Calculated properties

crystal, symmetry, system, method, remark, result, measured
Cs₃AgCd₂Br₈, P-3m1, -, r²SCAN+rVV10, -, energy above hull (E_hull) 53 meV atom⁻¹; cohesive energy of the solid 2.80 eV atom⁻¹; calculated density 4.38 g cm⁻³, -
ZrOSCl6, P21/c, -, r²SCAN+rVV10, -, "chlorine 3p occupation number per atom 5.3; chlorine 3p band centre (filled states only, valence band top at zero) -1.49 eV", -
Ba₃MgRh₂O₉, P6₃/mmc, temperature: 300 K, DFT-r2SCAN, -, phononic part of the thermal conductivity 3.8 W m-1 K-1; lattice thermal conductivity without isotope scattering 3.8 W m-1 K-1; polycrystalline lattice thermal conductivity (100 nm grain size) 2.7 W m-1 K-1; lattice thermal diffusivity 1.5 mm²/s; ρc_v 2.50 MJ/(m³ K); heat-capacity-weighted anharmonic linewidth-to-frequency ratio in percent 1.7, -
V(110) [Im-3m] on an InSe(0001) [P6₃/mmc] substrate, -, -, r²SCAN+rVV10, -, shortest distance across the interface 2.40 angstrom; interface dipole Δ -0.0597 eV, -
LaYGa₆, P4/mmm, -, DFT-r2SCAN, -, R(450 nm) 73 %; R(550 nm) 73 %; R(633 nm) 72 %; R(650 nm) 72 %, -
Ta8MoGa2Sn, P-3m1, (0001) surface, DFT-r2SCAN, -, WF 4.2 eV, -
Ba2Au2SbAs, P-6m2, -, r²SCAN+rVV10, -, E_form -1.1 eV atom⁻¹, -
La₂Pd₂GeP, P-6m2, -, DFT-r2SCAN, -, magnitude of the Ge quadrupole coupling constant 14.7 MHz; highest ν_NQR(Ge) 2.44 MHz; zz component of the P electric-field-gradient tensor in its principal axis system -4.48 ×10²¹ V/m²; EFG asymmetry parameter η at the P site 0.00, -
MoSi2-type Au₂Al, I4/mmm, -, DFT-HSE06, doubtful: it includes the strain energy of another functional's geometry, E_form -0.3 eV atom⁻¹, Au2Al (γ): formation enthalpy -104.7 kJ/mol
La2STe2, Cmc21, "(110) surface, 8.7 Å film", rev-vdW-DF2, doubtful: it includes the strain energy of another functional's geometry, surface energy σ 0.8 J m⁻², -
Ca₂Ni₃RuAs₄, P-4m2, -, DFT-HSE06, -, calculated VBM–CBM gap 0.0 eV, -
CsPd₂Bi₂, C2/m, -, r²SCAN+rVV10, -, E_form -0.4 eV atom⁻¹, -
TlSe-type InGaTe₂, -, -, r²SCAN+rVV10, -, B0 25 GPa, -
"F-43m ScPtSb(110) on I4/mmm Ca4Sb2O(001), fit 2", -, -, r²SCAN+rVV10 with HSE06 band edges, -, ΔEv (ScPtSb relative to Ca₄Sb₂O) 1.03 eV; ΔEc (ScPtSb relative to Ca₄Sb₂O) 0.439 eV, -
ZnIn₈Bi₂, Immm, -, DFT-r2SCAN, -, first-neighbor distance r(Zn–In) 2.90 angstrom; NN In–In separation 3.03 angstrom; first-neighbor distance r(In–Bi) 3.19 angstrom, -
perovskite CaZrS₃, Pnma, Ca_Zr center, r²SCAN with HSE06 band edges, further charges may be stable, no. of unpaired e⁻ (charge 0) 0.00; no. of unpaired e⁻ (charge -1) 1; no. of unpaired e⁻ (charge -2) 0.00, -
NiOsAl₄B₄, P4/m, -, PBEsol+DMFT, -, largest paramagnetic-state d-shell local moment at long times 0.036 Bohr magnetons; largest instantaneous d-electron local moment 1.012 Bohr magnetons; QP mass enhancement 1.038, -
Ga₂O₃, Pbcn, +2% uniaxial strain parallel to [001], DFT-HSE06, -, calculated VBM–CBM gap 4.2 eV, "unstrained Ga2O3 (monoclinic, C2/m): band gap 4.9 eV"
SmS2, P4/nmm, -, rVV10, -, net magnetic moment μ 1.7 μB per atom, -
Cu₂ZnSiSSe₃, Cm, +1.6% isotropic strain within the (001) plane, WC, -, volume per atom 20 Å^3/atom, -
Sr2CrN3, Cmcm, -, DFT-r2SCAN, -, "resistivity × MFP, worst axis 153 ×10⁻¹⁶ Ω m²; current spin polarisation P 6 %", -
BaCu₂O₂, I4₁/amd, -, r²SCAN+rVV10, -, B0 80 GPa, -
C₁₄H₁₁O₄Rb, C2/c, -, r²SCAN+rVV10, -, shear modulus of elasticity 5.6 GPa; modulus of elasticity 14.9 GPa; Poisson's coefficient ν 0.32; calculated density 1.79 g cm⁻³; bulk modulus B 12.6 GPa; A^U 4.8, -
MgHgZn₂Se₄, P-4m2, "-4.5% (001) biaxial strain, out-of-plane dimension fixed", r²SCAN50, -, calculated VBM–CBM gap 4.3 eV, -